Computed values

Task: estimate the r2SCAN meta-GGA result for La2SiO5 [C2/c] (at 300 K).
Answer: median phonon MFP for thermal transport 11 nm, median speed of heat-carrying phonons 2.2 km/s and median τph (heat carriers) 4.7 ps

Q: What does r2SCAN meta-GGA give for LiScS2 [R-3m, #166] (absolute temperature 300 K)?
A: The median phonon MFP for thermal transport is 14 nm, the median speed of heat-carrying phonons is 3.4 km/s and the median τph (heat carriers) is 4.2 ps.

Task: estimate the r2SCAN+rVV10 result for SrSb [P-62m, #189] (absolute temperature 300 K).
Answer: median phonon MFP for thermal transport 27 nm, median speed of heat-carrying phonons 1.9 km/s and median τph (heat carriers) 13 ps

Q: What does r2SCAN meta-GGA give for orthorhombic CuFe2S3 (absolute temperature 300 K)?
A: The median phonon MFP for thermal transport is 110 nm, the median speed of heat-carrying phonons is 2.3 km/s and the median τph (heat carriers) is 41 ps.